Simulation summary

crystal & symmetry & theory & result \\
\hline
intermetallic YVSn & P4/nmm, No. 129 & DFT (r2SCAN) & ε$_2$ at 3 eV excluding the intraband (Drude) term 13; ε$_2$ at 5 eV excluding the intraband (Drude) term 6.1 \\
Sr$_2$SbO$_2$Te$_2$ & C2/m, No. 12 & r²SCAN+rVV10 & ε$_2$ at 0.5 eV excluding the intraband (Drude) term 0.00; ε$_2$ at 0.75 eV excluding the intraband (Drude) term 0.04; ε$_2$ at 1 eV excluding the intraband (Drude) term 0.13; ε$_2$ at 1.25 eV excluding the intraband (Drude) term 0.56; ε$_2$ at 1.5 eV excluding the intraband (Drude) term 3.3; ε$_2$ at 2 eV excluding the intraband (Drude) term 6.9 \\
intermetallic SrPt$_2$Al$_3$ & C2/m, No. 12 & DFT (r2SCAN) & ε$_2$ at 0.5 eV excluding the intraband (Drude) term 115; ε$_2$ at 0.75 eV excluding the intraband (Drude) term 69; ε$_2$ at 1 eV excluding the intraband (Drude) term 46; ε$_2$ at 1.25 eV excluding the intraband (Drude) term 32; ε$_2$ at 1.5 eV excluding the intraband (Drude) term 20; ε$_2$ at 2 eV excluding the intraband (Drude) term 11 \\
calcium zinc germanide CaZnGe & P$\bar{6}$m2, No. 187 & DFT (r2SCAN) & ε$_2$ at 0.5 eV excluding the intraband (Drude) term 11; ε$_2$ at 0.75 eV excluding the intraband (Drude) term 21; ε$_2$ at 1 eV excluding the intraband (Drude) term 6.6; ε$_2$ at 1.25 eV excluding the intraband (Drude) term 11; ε$_2$ at 1.5 eV excluding the intraband (Drude) term 15; ε$_2$ at 2 eV excluding the intraband (Drude) term 22 \\
silver protactinium sulfide AgPaS$_3$ & Pmc2$_1$, No. 26 & DFT (r2SCAN) & ε$_2$ at 3 eV excluding the intraband (Drude) term 6.7; ε$_2$ at 5 eV excluding the intraband (Drude) term 7.3 \\
nickel monoboride (NiB) & I4$_1$/amd, No. 141 & DFT (r2SCAN) & ε$_2$ at 3 eV excluding the intraband (Drude) term 10; ε$_2$ at 5 eV excluding the intraband (Drude) term 7.7 \\
CuPdSe3 & P21/m & DFT (r2SCAN) & ε$_2$ at 3 eV excluding the intraband (Drude) term 7.6; ε$_2$ at 5 eV excluding the intraband (Drude) term 4.5 \\
calcium platinum phosphide Ca$_2$Pt$_8$P & Amm2, No. 38 & DFT (r2SCAN) & ε$_2$ at 3 eV excluding the intraband (Drude) term 13; ε$_2$ at 5 eV excluding the intraband (Drude) term 5.7 \\
intermetallic TiTaMoRu & P4mm, No. 99 & DFT (r2SCAN) & ε$_2$ at 0.5 eV excluding the intraband (Drude) term 40; ε$_2$ at 0.75 eV excluding the intraband (Drude) term 35; ε$_2$ at 1 eV excluding the intraband (Drude) term 24; ε$_2$ at 1.25 eV excluding the intraband (Drude) term 24; ε$_2$ at 1.5 eV excluding the intraband (Drude) term 31; ε$_2$ at 2 eV excluding the intraband (Drude) term 34 \\
La$_4$SiTeS$_2$ & P2/m, No. 10 & r²SCAN+rVV10 & ε$_2$ at 0.5 eV excluding the intraband (Drude) term 17; ε$_2$ at 0.75 eV excluding the intraband (Drude) term 9.4; ε$_2$ at 1 eV excluding the intraband (Drude) term 5.8; ε$_2$ at 1.25 eV excluding the intraband (Drude) term 6.5; ε$_2$ at 1.5 eV excluding the intraband (Drude) term 7.5; ε$_2$ at 2 eV excluding the intraband (Drude) term 5.6 \\
intermetallic YPdAl$_4$ & Cmcm, No. 63 & DFT (r2SCAN) & ε$_2$ at 0.5 eV excluding the intraband (Drude) term 58; ε$_2$ at 0.75 eV excluding the intraband (Drude) term 39; ε$_2$ at 1 eV excluding the intraband (Drude) term 34; ε$_2$ at 1.25 eV excluding the intraband (Drude) term 33; ε$_2$ at 1.5 eV excluding the intraband (Drude) term 29; ε$_2$ at 2 eV excluding the intraband (Drude) term 25 \\
intermetallic Sr$_5$InAl$_8$ & R$\bar{3}$m, No. 166 & DFT (r2SCAN) & ε$_2$ at 3 eV excluding the intraband (Drude) term 13; ε$_2$ at 5 eV excluding the intraband (Drude) term 4.6 \\
L12 NbRu$_3$ & Pm$\bar{3}$m, No. 221 & DFT (r2SCAN) & ε$_2$ at 3 eV excluding the intraband (Drude) term 24; ε$_2$ at 5 eV excluding the intraband (Drude) term 12 \\
CaFeBN & P4/nmm & DFT (r2SCAN) & ε$_2$ at 3 eV excluding the intraband (Drude) term 8.5; ε$_2$ at 5 eV excluding the intraband (Drude) term 4.1 \\
intermetallic Ca$_2$YSn$_9$ & P4/mmm, No. 123 & DFT (r2SCAN) & ε$_2$ at 0.5 eV excluding the intraband (Drude) term 128; ε$_2$ at 0.75 eV excluding the intraband (Drude) term 110; ε$_2$ at 1 eV excluding the intraband (Drude) term 80; ε$_2$ at 1.25 eV excluding the intraband (Drude) term 51; ε$_2$ at 1.5 eV excluding the intraband (Drude) term 40; ε$_2$ at 2 eV excluding the intraband (Drude) term 21 \\
SrAg2InGa & Imm2 & DFT (r2SCAN) & ε$_2$ at 0.5 eV excluding the intraband (Drude) term 26; ε$_2$ at 0.75 eV excluding the intraband (Drude) term 32; ε$_2$ at 1 eV excluding the intraband (Drude) term 23; ε$_2$ at 1.25 eV excluding the intraband (Drude) term 19; ε$_2$ at 1.5 eV excluding the intraband (Drude) term 25; ε$_2$ at 2 eV excluding the intraband (Drude) term 19 \\
TaRh2Ir8 & C2/m & DFT (r2SCAN) & ε$_2$ at 0.5 eV excluding the intraband (Drude) term 225; ε$_2$ at 0.75 eV excluding the intraband (Drude) term 127; ε$_2$ at 1 eV excluding the intraband (Drude) term 83; ε$_2$ at 1.25 eV excluding the intraband (Drude) term 63; ε$_2$ at 1.5 eV excluding the intraband (Drude) term 51; ε$_2$ at 2 eV excluding the intraband (Drude) term 35 \\
intermetallic LaMgPd$_2$Zn$_2$ & P$\bar{3}$m1, No. 164 & DFT (r2SCAN) & ε$_2$ at 0.5 eV excluding the intraband (Drude) term 64; ε$_2$ at 0.75 eV excluding the intraband (Drude) term 50; ε$_2$ at 1 eV excluding the intraband (Drude) term 43; ε$_2$ at 1.25 eV excluding the intraband (Drude) term 28; ε$_2$ at 1.5 eV excluding the intraband (Drude) term 26; ε$_2$ at 2 eV excluding the intraband (Drude) term 11 \\
niobium vanadium carbide NbV$_2$C$_2$ & R$\bar{3}$m, No. 166 & DFT (r2SCAN) & ε$_2$ at 3 eV excluding the intraband (Drude) term 16; ε$_2$ at 5 eV excluding the intraband (Drude) term 11 \\
hafnium tantalum nickel silicide HfTaNiSi$_2$ & C2/m, No. 12 & DFT (r2SCAN) & ε$_2$ at 0.5 eV excluding the intraband (Drude) term 56; ε$_2$ at 0.75 eV excluding the intraband (Drude) term 30; ε$_2$ at 1 eV excluding the intraband (Drude) term 23; ε$_2$ at 1.25 eV excluding the intraband (Drude) term 24; ε$_2$ at 1.5 eV excluding the intraband (Drude) term 24; ε$_2$ at 2 eV excluding the intraband (Drude) term 20 \\
ReOF$_3$ & P4$_2$/mnm, No. 136 & r²SCAN+rVV10 & ε$_2$ at 0.5 eV excluding the intraband (Drude) term 0.15; ε$_2$ at 0.75 eV excluding the intraband (Drude) term 0.17; ε$_2$ at 1 eV excluding the intraband (Drude) term 0.06; ε$_2$ at 1.25 eV excluding the intraband (Drude) term 1.6; ε$_2$ at 1.5 eV excluding the intraband (Drude) term 7.4; ε$_2$ at 2 eV excluding the intraband (Drude) term 0.32 \\
La3Ag2Ga & P4/mmm & DFT (r2SCAN) & ε$_2$ at 3 eV excluding the intraband (Drude) term 9.3; ε$_2$ at 5 eV excluding the intraband (Drude) term 6.2 \\
intermetallic TiRh$_6$Ga & P4/mmm, No. 123 & DFT (r2SCAN) & ε$_2$ at 3 eV excluding the intraband (Drude) term 24; ε$_2$ at 5 eV excluding the intraband (Drude) term 6.6 \\
Y3Sc2Cu3 & Immm & DFT (r2SCAN) & ε$_2$ at 0.5 eV excluding the intraband (Drude) term 70; ε$_2$ at 0.75 eV excluding the intraband (Drude) term 51; ε$_2$ at 1 eV excluding the intraband (Drude) term 38; ε$_2$ at 1.25 eV excluding the intraband (Drude) term 23; ε$_2$ at 1.5 eV excluding the intraband (Drude) term 15; ε$_2$ at 2 eV excluding the intraband (Drude) term 10 \\